Computed values

Calculations on SrLa2Zn6 (P6/mmm) with r2SCAN (remark: has imaginary modes) yield a most imaginary phonon frequency of -51 1/cm and a highest phonon frequency ω_max of 181 1/cm.
With r2SCAN, we obtain for Ba2Zn(BO3)2 (C2/m) (remark: has imaginary modes) a most imaginary phonon frequency of -25 1/cm, a highest phonon frequency ω_max of 1329 1/cm and an ω_LO,max at Γ of 1329 1/cm.
Calculations on GaAsO3 (Pcca) with r2SCAN (remark: has imaginary modes) yield a most imaginary phonon frequency of -75 1/cm and a highest phonon frequency ω_max of 848 1/cm.
Calculations on ScNbO4 (Cmmm) with r2SCAN (remark: has imaginary modes) yield a most imaginary phonon frequency of -131 1/cm, a highest phonon frequency ω_max of 845 1/cm and an ω_LO,max at Γ of 841 1/cm.
With r2SCAN, we obtain for SrGe(AsO4)2 (C2/m) (remark: has imaginary modes) a most imaginary phonon frequency of -50 1/cm, a highest phonon frequency ω_max of 965 1/cm and an ω_LO,max at Γ of 965 1/cm.
With r2SCAN+rVV10, we obtain for Ba5P3H (P6_3/mcm) (remark: has imaginary modes) a most imaginary phonon frequency of -23 1/cm and a highest phonon frequency ω_max of 644 1/cm.
Calculations on Ca2FeMoO6 (C2/m) with r2SCAN+U (remark: has imaginary modes) yield a most imaginary phonon frequency of -123 1/cm and a highest phonon frequency ω_max of 764 1/cm.
Calculations on Ba2Ag2NiO2Se2 (I4/mmm) with r2SCAN (remark: has imaginary modes) yield a most imaginary phonon frequency of -13 1/cm, a highest phonon frequency ω_max of 446 1/cm and an ω_LO,max at Γ of 405 1/cm.
Calculations on SrFe(AsO4)2 (C2/m) with r2SCAN+U (remark: has imaginary modes) yield a most imaginary phonon frequency of -82 1/cm, a highest phonon frequency ω_max of 909 1/cm and an ω_LO,max at Γ of 909 1/cm.
Calculations on LuRuO4 (P2_1/c) with r2SCAN (remark: has imaginary modes) yield a most imaginary phonon frequency of -10 1/cm, a highest phonon frequency ω_max of 772 1/cm and an ω_LO,max at Γ of 772 1/cm.
Calculations on Tl2Sr(SeO4)2 (R-3m) with r2SCAN (remark: has imaginary modes) yield a most imaginary phonon frequency of -63 1/cm, a highest phonon frequency ω_max of 919 1/cm and an ω_LO,max at Γ of 919 1/cm.
Calculations on FeCo2Sn3 (Pmma) with r2SCAN (remark: has imaginary modes) yield a most imaginary phonon frequency of -81 1/cm and a highest phonon frequency ω_max of 272 1/cm.
Calculations on YAg6F12 (R-3) with r2SCAN (remark: has imaginary modes) yield a most imaginary phonon frequency of -21 1/cm.
With r2SCAN+U, we obtain for FeHf(SO4)3 (Cc) (remark: has imaginary modes) a most imaginary phonon frequency of -25 1/cm and a highest phonon frequency ω_max of 1359 1/cm.
With r2SCAN+U, we obtain for Ca2CrNbO6 (I4/m) (remark: has imaginary modes) a most imaginary phonon frequency of -124 1/cm and a highest phonon frequency ω_max of 846 1/cm.
Calculations on PdP2O6 (C2/c) with r2SCAN (remark: has imaginary modes) yield a most imaginary phonon frequency of -19 1/cm, a highest phonon frequency ω_max of 1316 1/cm and an ω_LO,max at Γ of 1305 1/cm.
With r2SCAN, we obtain for BaCu(CO3)2 (P-1) (remark: has imaginary modes) a most imaginary phonon frequency of -15 1/cm, a highest phonon frequency ω_max of 1606 1/cm and an ω_LO,max at Γ of 1601 1/cm.
Calculations on CaV3O8 (C2/m) with r2SCAN+U (remark: has imaginary modes) yield a most imaginary phonon frequency of -32 1/cm, a highest phonon frequency ω_max of 1009 1/cm and an ω_LO,max at Γ of 1007 1/cm.